With MACE-MPA-0 (machine-learned potential), we obtain for USn (I41/amd, tetragonal) a cell volume V (Z = 4) of 197.2 Å³.
With DFT-LDA, we obtain for cadmium metasilicate (R-3, rhombohedral) a volume of the conventional unit cell (hexagonal axes) of 304.4 Å³, a number of atoms in the cell of 30 and a volume per atom of 10.15 Å³.
Calculations on Si2BAs (I-42d, tetragonal) with DFT (r2SCAN) yield a unit cell volume of 259.4 Å³ and a number of atoms in the cell of 16.
Calculations on mercuric oxide (P63mc, hexagonal) with DFT (PBEsol) yield a cell volume (20 atoms) of 346.2 Å³ and a volume per atom of 17.31 Å³.
With DFT (r2SCAN), we obtain for Li3In3RhO8 (R-3m, rhombohedral) a unit-cell volume (hexagonal axes) of 508.0 Å³ and a number of atoms in the cell of 45.
Calculations on CdZn2S2Se (P3m1, trigonal) with DFT (PBEsol) yield a cell volume (Z = 1) of 132.4 Å³.
Calculations on NbMoCo2Si2 (Pmn21, orthorhombic) with DFT (PBE) yield a unit cell volume (Z = 2) of 155.9 Å³.
Calculations on Mn2Fe3Pt2Co (Pmm2, orthorhombic) with DFT (r2SCAN) (remark: doubtful: it relaxed to a cell whose proportions differ from the given one's by over 8%) yield a cell volume V of 107.6 Å³ and a number of formula units Z of 1.
Calculations on Ti4Fe4Co3IrIn4 (P-43m) with SevenNet-0 (machine-learned potential) yield a unit cell volume of 230.4 Å³, a number of formula units Z of 1 and a volume per atom of 14.40 Å³.
With hybrid DFT (HSE06), we obtain for ScRu2 (Fd-3m, cubic) a cell volume V of 382.7 Å³ and a number of atoms in the cell of 24.
With GFN1-xTB (tight binding), we obtain for ordered Ge0.875Sn0.125 (P3m1, trigonal) a cell volume of 202.1 Å³, a number of atoms in the cell of 8 and a volume per atom of 25.26 Å³.
Calculations on Sr6BeTh6F30 (R-3, rhombohedral) with r²SCAN+rVV10 yield a cell volume V (hexagonal axes, Z = 3) of 1898 Å³ and a volume per atom of 14.71 Å³.
With PBE+D3(BJ), we obtain for HfZrTi2Te8 (P2/m, monoclinic) a cell volume V of 320.5 Å³ and a number of atoms in the cell of 12.
With DFT (PBEsol), we obtain for CaCd2GaAl (C2, monoclinic) a unit-cell volume (Z = 2) of 217.3 Å³.
With MACE-MPA-0+D3(BJ) (machine-learned potential), we obtain for ordered In0.5Ga0.5S (R3m, rhombohedral) a cell volume (hexagonal axes, 12 atoms) of 291.3 Å³ and a volume per atom of 24.27 Å³.
Calculations on AuCd2AlS4 (I-42m, tetragonal) with AM05 yield a volume of the conventional unit cell of 363.3 Å³ and a number of atoms in the cell of 16.